We ran DFT-PBEsol on the Ta-Nb-Ru compound TaNbRu2 (P4/mmm, #123) and found that its unit cell volume is 62.27 Å³, its number of formula units Z is 1 and its volume per atom is 15.57 Å³.